DFT results

When MgBeSe2 (I-42d) (at 300 K) is calculated with r²SCAN, the κ_lat is 19 W/mK, the monoisotopic lattice thermal conductivity is 21 W/mK, the κ_lat (grain size 100 nm) is 8.8 W/mK, the phonon thermal diffusivity Dph is 11 mm²/s, the CV is 1.68 MJ/(m³ K) and the heat-capacity-weighted anharmonic phonon linewidth as a percentage of frequency is 0.62.

When an isolated sheet of monoclinic HgTeSe₂ (C2/m) (number of layers: 1) is calculated with LDA, the energy of cleavage is 0.5 J m⁻².

When cubic Sn₃As₃P (I2₁3) is calculated with r2SCAN+rVV10, the incompressibility is 46 GPa.

We ran HSE on CaSbO4 (P-1) and found that its computed largest spacing between adjacent energy levels near the Fermi level is 4.538 eV and its computed electronic gap between occupied and empty levels is 4.538 eV.

When monoclinic SnIn (C2/m) (same cell size and shape as AgIn) is calculated with LDA, the electronic density of states near the Fermi level (within about 0.2 eV) is 0.452 states/eV per atom and the mean carrier speed at the Fermi energy is 14.52 10⁵ m/s.

We ran r2SCAN+rVV10 on monoclinic Na₂SmTbSe₄ (P2/m) and found that its conduction-band effective mass at 4° from the normal to the (001) plane is 0.67 m0 and its electron effective mass perpendicular to that direction is 0.46 m0.

We ran r²SCAN on a (010)-oriented orthorhombic LiIrB surface (Fddd) (outermost layer half a plane of Li, subsurface B) and found that its γ_surf is 2.0 J m⁻².

When Ti substituting for Cr in CrCuAl2 (P4/mmm) (1 in 8) is calculated with r²SCAN, the energy of substitution is -0.7 eV.

We ran HSE on monoclinic Li₃Y₂TiS₆ (C2/m) and found that its max. abs. magnetic moment per Ti atom (within atomic spheres) is 0.81 μB.

When hexagonal Sr₃SbBO₃ (P6₃/mmc) is calculated with r2SCANh, the computed energy band gap is 3.1 eV.

When Sc3CF3 (R-3) is calculated with r2SCAN+rVV10, the shear modulus G is 42.8 GPa, the Young's modulus E is 109 GPa, the Poisson coefficient is 0.27, the crystal density is 3.71 g/cm³, the bulk modulus B is 51.8 GPa and the universal anisotropy factor AU is 6.3.

When monoclinic NaVTeO₅ (P2₁/c) is calculated with r²SCAN, the Froehlich coupling parameter of the electron polaron is 6.35, the hole Fröhlich coupling constant is 5.79 and the ⟨ħω_LO⟩ is 55 meV.

We ran r²SCAN on tetragonal BaSr₃In₄ (P4/mmm) and found that its elastic stiffness constant C11 is 62.7 GPa, its elastic stiffness constant C12 is 3.5 GPa, its elastic stiffness constant C13 is 21.2 GPa, its elastic stiffness constant C33 is 46.6 GPa, its elastic stiffness constant C44 is 26.7 GPa and its elastic stiffness constant C66 is 10.2 GPa.

We ran r²SCAN on monoclinic NaGaNpO₅ (C2/c) and found that its hull distance is 67 meV/atom, its energy of cohesion is 5.35 eV/atom, its crystal density is 5.96 g/cm³ and its SOC-corrected formation energy is -2.576 eV/atom.

We ran r²SCAN on orthorhombic Au₂CuAl (Cmmm) and found that its computed energy band gap is 0.0 eV.

We ran r2SCAN+U on rhombohedral FeRhF₆ (R-3) (for T = 300 K) and found that its κ_lat is 14 W/mK, its monoisotopic lattice thermal conductivity is 14 W/mK, its κ_lat (grain size 100 nm) is 9.2 W/mK, its phonon thermal diffusivity Dph is 4.9 mm²/s, its CV is 2.78 MJ/(m³ K) and its heat-capacity-weighted anharmonic phonon linewidth as a percentage of frequency is 1.9.

When tetragonal Ta₅GaB₂ (I4/mcm) is calculated with r²SCAN, the shear modulus G is 156 GPa, the Young's modulus E is 384 GPa, the Poisson coefficient is 0.23, the crystal density is 14.5 g/cm³, the bulk modulus B is 236 GPa and the universal anisotropy factor AU is 0.06.

We ran r²SCAN on tetragonal MoNiRu₂ (P4/mmm) and found that its worst-axis resistivity scaling figure of merit ρ0 × λ is 9.85 ×10⁻¹⁶ Ω m².

We ran r2SCAN+U+rVV10 on RbKV2Cl8 (R-3) and found that its hole effective mass in the ab plane is 17 m0 and its hole effective mass along the c axis is 10 m0.

We ran r2SCAN+U on BaV4F12 (I4/mmm) and found that its mean Bader atomic volume of barium is 20.7 Å^3, its mean Bader atomic volume of vanadium is 8.9 Å^3 and its mean Bader atomic volume of fluorine is 14.9 Å^3.

When cubic W₃Ru (Pm-3n) is calculated with r²SCAN, the W-site Vzz is -1.06 ×10²¹ V/m², the asymmetry parameter η of the W EFG tensor is 0.00 and the Ru-site Vzz is 0.00 ×10²¹ V/m².

We ran r²SCAN on orthorhombic BaAg₂TiS₄ (I222) and found that its volume is 24 Å3/atom.

We ran r2SCAN+U on orthorhombic LiCuNpO₄ (Imma) and found that its mean Bader atomic volume of lithium is 3.3 Å^3, its mean Bader atomic volume of copper is 12.2 Å^3, its mean Bader atomic volume of neptunium is 14.8 Å^3 and its mean Bader atomic volume of oxygen is 14.7 Å^3.

We ran GGA-PBEsol on NiAu2Zn (P4/mmm) and found that its electronic density of states near the Fermi level (within about 0.4 eV) is 0.380 states/eV per atom.

We ran r2SCAN with HSE06 band edges on Ca₂N/4H-SiC(000-1) (remark: this method failed its lab check) and found that its electron barrier height is 2.94 eV and its hole barrier height is 0.20 eV.

We ran r²SCAN on electron self-trapping in tetragonal MgCdSi₂P₄ (I-4) (remark: no self-trapped carrier was found) and found that its polaron self-trapping energy is 0.00 eV.

We ran r2SCAN+rVV10 on a P4/mmm TiAl(101)/Fm-3m BaTe(100) stack and found that its shortest interatomic distance across the interface is 2.89 Å and its interface dipole Δ is 1.45 eV.

When Cu2Al2Te3Se (C2) is calculated with r2SCAN and r2SCAN+rVV10 (remark: signs depend on the cell's orientation), the 43 component of the linear electro-optic tensor r is -1.51 pm/V, the 32 component of the linear electro-optic tensor r is -1.46 pm/V, the 63 component of the linear electro-optic tensor r is -1.35 pm/V, the 52 component of the linear electro-optic tensor r is -1.28 pm/V, the 41 component of the linear electro-optic tensor r is -1.23 pm/V and the 12 component of the linear electro-optic tensor r is 1.04 pm/V.

We ran r²SCAN on tetragonal Co₂GaGe (P4/mmm) and found that its magnitude of the Ga quadrupole coupling constant is 5.69 MHz, its highest ν_NQR(Ga) is 2.85 MHz, its Ge-site Vzz is -1.44 ×10²¹ V/m², its asymmetry parameter η of the Ge EFG tensor is 0.00, its magnitude of the Ge quadrupole coupling constant is 6.82 MHz and its highest ν_NQR(Ge) is 1.14 MHz.

We ran r2SCAN+rVV10 on rhombohedral CrSiSe₃ (R-3) and found that its effective mass of electrons in the (001) plane is 0.82 m0 and its c-axis electron effective mass is 3.1 m0.

We ran MACE-MPA-0 (machine-learned potential) on rhombohedral Ba₃Sr₃Ge₂O₂ (R-3m) and found that its G_VRH is 29.86 GPa, its VRH Young's modulus is 73.28 GPa, its elastic stiffness constant C11 is 83.81 GPa, its elastic stiffness constant C12 is 24.00 GPa, its elastic stiffness constant C13 is 25.55 GPa and its elastic stiffness constant C33 is 84.87 GPa.

We ran r²SCAN on rhombohedral CuNi₂Co₃S₈ (R3m) and found that its incompressibility is 111 GPa.